First-principles data

## lithium indium diselenide (LiInSe₂) in Pna2₁, no. 33
r2SCAN+rVV10 results
binding energy of a hydrogen-like donor: 58.0 meV
orbital radius of a hydrogen-like donor: 15.5 Å
static permittivity that screens a point charge: 8.1

## A15 Mo₃Sn, Lu_{Mo}, 1/24 substitution
DFT (PBEsol) results
substitution energy: -0.02 eV

## Ag-Al compound AgAl₃ in Pmmn, no. 59
HSE06 hybrid DFT results
calculated band gap: 0.00 eV

## GeMg₄Ru₂Si in P6̄m2, no. 187
r2SCAN meta-GGA results
width of hyperbolic range: 0.00 eV
mean interband ε2 from 800 to 2500 nm: 15

## calcium vanadium oxide (CaV₅O₇) in P2₁/c, no. 14
r2SCAN+U results
volume: 10.4 Å³ per atom

## Co₂In₂Ir₂MnTi in P4̄m2, no. 115
r2SCAN meta-GGA results
states at Fermi level with spin-orbit coupling: 0.33 per eV per atom

## double perovskite Eu₂IrMgO₆
HSE06 hybrid DFT results
calculated least direct gap: 0.87 eV

## pyrite-type GeN₂
r2SCAN meta-GGA results
mean longitudinal polar phonon: 82 meV

## Ba2LaNbO6 in I4/m
HSE06+BSE results
remark: doubtful
binding energy of the lowest direct exciton: 0.641 eV
energy of the lowest bright exciton: 4.245 eV
refractive index at 589 nm with excitons: 2.234

## calcium gallium fluoride (CaGaF₅) in P2₁2₁2₁, no. 19
r2SCAN meta-GGA results
field gradient Vzz (Ca): -2.91 ×10²¹ V/m²
field gradient's asymmetry (Ca): 0.99
quadrupole coupling size (Ca): 2.87 MHz
highest NQR line (Ca): 0.550 MHz
field gradient Vzz (Ga): -7.08 ×10²¹ V/m²
field gradient's asymmetry (Ga): 0.30

## tavorite lithium iron hydroxyphosphate, T = 600 K
r2SCAN+U results
lattice thermal conductivity: 3.0 W/(m K)
isotopically pure lattice thermal conductivity: 3.0 W/(m K)
lattice thermal conductivity in 100 nm grains: 2.6 W/(m K)
lattice thermal diffusivity: 0.85 mm²/s
isochoric heat capacity: 3.55 MJ/(m³ K)
heat capacity weighted anharmonic linewidth percent of frequency: 7.3

## holmium yttrium nitride (Ho₃YN₄) in Pm3̄m, no. 221
r2SCAN meta-GGA results
distance to the next valence band: 0.00 eV

## PtSeTe/ZrSSe van der Waals heterostructure
r2SCAN+rVV10 results
remark: unreliable, as it has next to no gap
binding energy: 14.68 meV/Å²
spacing: 3.594 Å
interface dipole: -0.336 eV

## cubic antiperovskite OSnSr₃, strained +4.5% in shear between [110] and [001]
optB88-vdW results
energy relative to the unstrained cell: 7.065 meV/atom
shear stress: 1.851 GPa

## potassium zinc oxide (K₃Zn₂O₄) in C2/c, no. 15
r2SCAN meta-GGA results
magnetic moment: 0.11 μB per atom

## Mg2CoIrP2 in Ibam
r2SCAN meta-GGA results
magnetic moment: 0.00 μB per atom